Calculated properties

nickel(IV) oxide [P63/mmc] was studied in PBE+D3(BJ), where its cell volume equals 65.61 Å³ and its number of atoms in the cell equals 6. Within PBE, cubic antiperovskite Ca3NSb is found to have a cell volume of 115.7 Å³ and a number of formula units Z of 1. Within MACE-MPA-0 (machine-learned potential), Sc2GaZr3N6 [C2/m] is found to have a cell volume of 278.8 Å³ and a number of formula units Z of 2. Within r2SCAN+rVV10, GeBi2Sb2Te7 [P-3m1] is found to have a cell volume of 390.6 Å³ and a number of atoms in the cell of 12. ordered Sr0.5Ca0.5Br [R-3m] was studied in r2SCAN, where its cell volume (hexagonal axes, 12 atoms) equals 484.2 Å³. Within PBEsol, Ti4InC2S [P-6m2] is found to have a cell volume of 107.1 Å³, a number of atoms in the cell of 8 and a volume per atom of 13.39 Å³. Within r2SCAN, Y2Ga3Al [Cm] is found to have a cell volume (12 atoms) of 243.6 Å³. Co3IrPt4 [P-3m1] was studied in r2SCAN, where its cell volume equals 221.3 Å³ and its number of atoms in the cell equals 16. Within r2SCAN+SOC, Nb4W [I4/m] is found to have a cell volume of 175.2 Å³ and a number of formula units Z of 2. Within r2SCAN+rVV10, rhombohedral germanium(II) telluride is found to have a cell volume (hexagonal axes, Z = 3) of 163.3 Å³ and a volume per atom of 27.22 Å³. Within r2SCAN, tungsten(II) oxide [P-3m1] is found to have a cell volume of 156.2 Å³ and a number of formula units Z of 6. Co2NiGa [F-43m] was studied in HSEsol, where its cell volume (Z = 4) equals 181.8 Å³ and its volume per atom equals 11.36 Å³. HfWC [Pnma] was studied in MACE-MPA-0 (machine-learned potential), where its cell volume (Z = 4) equals 166.7 Å³. Within PET-OMat-S (machine-learned potential), Nb3Cr3Ga2 [R32] is found to have a cell volume (hexagonal axes) of 357.0 Å³ and a number of formula units Z of 3. Within r2SCAN, RaSeO3 [P21/m] is found to have a cell volume of 187.7 Å³, a number of atoms in the cell of 10 and a volume per atom of 18.77 Å³. AcCl2F [P63/mmc] was studied in optB86b-vdW, where its cell volume equals 204.4 Å³ and its number of atoms in the cell equals 8. Within MACE-MPA-0 (machine-learned potential), alpha-copper indium selenide is found to have a cell volume of 406.9 Å³, a number of atoms in the cell of 16 and a volume per atom of 25.43 Å³. Sn2PtS3Se3 [P3m1] was studied in optPBE-vdW, where its cell volume equals 218.7 Å³, its number of atoms in the cell equals 9 and its volume per atom equals 24.31 Å³. Within vdW-DF2, 2H-carborundum is found to have a cell volume of 44.67 Å³ and a number of formula units Z of 2. tetragonal diindium trisulfide was studied in r2SCAN+rVV10, where its cell volume (80 atoms) equals 1894 Å³. Within r2SCAN+rVV10, Cs2TlAsI6 [R-3] is found to have a cell volume (hexagonal axes, 30 atoms) of 1330 Å³. Mn4AuAl5 [P4/mmm] was studied in r2SCAN (remark: doubtful), where its cell volume equals 139.9 Å³ and its number of formula units Z equals 1. Within r2SCAN, Hg3GeS2F6 [C2/m] is found to have a cell volume (Z = 2) of 415.9 Å³. Within SevenNet-0 (machine-learned potential), HgZn2S3 [R3m] is found to have a cell volume (hexagonal axes, 18 atoms) of 402.1 Å³.